r2SCAN run on Y2MnNi3P4 [P-4m2, #115] finished: unit cell volume (Z = 1) = 146.8 Å³